First-principles data

| formula | symmetry | method | remark | result |
|---|---|---|---|---|
| monoclinic sodium carbodiimide | C2/m, no. 12 | DFT (PBE) | - | total magnetization per formula unit 0.00 μB |
| V2W2SSe7 | P3m1 | PBE+D3(BJ) | another spin order may be lower | magnetic moment per formula unit 1.72 μB |
| rhombohedral Fe3VO6 | R-3, no. 148 | r2SCAN+U | - | magnetic moment per formula unit 3.0 μB |
| trigonal LiSb4Te7 | P3m1, no. 156 | r2SCAN+rVV10 | - | magnetic moment 0.00 μB per formula unit |
| monoclinic K2Ag4Se3 | C2/m, no. 12 | r2SCAN meta-GGA | - | net magnetic moment 0.00 μB per formula unit |
| rhombohedral YInS2 | R-3m, no. 166 | r2SCAN meta-GGA | - | total spin moment 0.00 μB/formula unit |
| orthorhombic Y2MnFe3Ge4 | C222, no. 21 | v2-sregTM | another spin order may be lower | magnetic moment per formula unit 5.65 μB |
| α-VIr | Cmmm, no. 65 | r2SCAN meta-GGA | the magnetic order is undecided | total magnetic moment 0.00 μB per formula unit |
| Sr2RhGa | R3m | r2SCAN+rVV10 | - | net magnetic moment 0.00 μB per formula unit |
| orthorhombic Nd3AlGe3 | Imm2, no. 44 | r2SCAN meta-GGA | 4f moments left out | total magnetic moment 0.00 μB per formula unit |
| tetragonal Am2O2BrCl | P4mm, no. 99 | DFT (PBEsol) | another spin order may be lower | magnetic moment per formula unit 12.0 μB |
| rhombohedral LaNd3O6 | R-3, no. 148 | HSE06 hybrid DFT | 4f moments left out | total magnetic moment 0.00 μB/formula unit |
| Cu3VO4 | I-42m | r2SCAN+U | - | total magnetic moment per formula unit 0.00 μB |
| cubic Zr6Co16Zn7 | Fm-3m, no. 225 | r2SCAN meta-GGA | - | magnetic moment 0.00 μB/formula unit |
| trigonal MnSeTe | P3m1, no. 156 | HSE06 hybrid DFT | - | magnetic moment per formula unit 3.05 μB |
| trigonal AlGeP | P3m1, no. 156 | r2SCAN+rVV10 | - | magnetic moment 0.00 μB per formula unit |
| MnFe2PdNi2 | P4mm | HSE06 hybrid DFT | another spin order may be lower | net moment 12.32 μB/formula unit |
| trigonal NaCaCu2Ge2 | P-3m1, no. 164 | r2SCAN meta-GGA | - | magnetic moment per formula unit 0.00 μB |
| BaPtO3 | P63cm | r2SCAN meta-GGA | - | net magnetic moment 0.00 μB/formula unit |
| trigonal Al35NbN36 | P3m1, no. 156 | r2SCAN meta-GGA | the magnetic order is undecided | total magnetic moment 2.00 μB per formula unit |
| orthorhombic WMoO4 | Cmmm, no. 65 | r2SCAN+U | - | magnetic moment 4.00 μB per formula unit |
| tetragonal NdCo2As2 | I4/mmm, no. 139 | PBEsol+U+SOC | - | magnetic moment per formula unit 5.03 μB |
| MgAl2SiAs4 | I-4 | r2SCAN meta-GGA | - | magnetic moment per formula unit 0.00 μB |
| SrNi2O4 | P21/m | r2SCAN+U | the magnetic order is undecided | magnetic moment 1.00 μB per formula unit |
| tetragonal SrMnSb2 | P4/nmm, no. 129 | SCAN+rVV10 | not the ground state | net magnetic moment 4.13 μB per formula unit |
| orthorhombic CaCdO2 | Pmmn, no. 59 | HSE06 hybrid DFT | - | total magnetic moment 0.00 μB per formula unit |
| orthorhombic iron digermanide | Fmmm, no. 69 | r2SCAN meta-GGA | - | total spin moment per formula unit 0.00 μB |
| trigonal Mn2STe | P3m1, no. 156 | SCAN | - | total magnetic moment per formula unit 0.00 μB |
| MnIn17Ga18As35Se | Pm | r2SCAN+rVV10 | - | total magnetic moment 0.00 μB/formula unit |
| monoclinic NaLaCo2O5 | P2_1/m, no. 11 | r2SCAN+U | - | total spin moment 0.00 μB/formula unit |
| GaTi8N4 | I4/m | r2SCAN meta-GGA | - | net magnetic moment 0.00 μB per formula unit |
| orthorhombic ZrSe5 | Cmcm, no. 63 | rev-vdW-DF2 | - | total magnetization per formula unit 0.00 μB |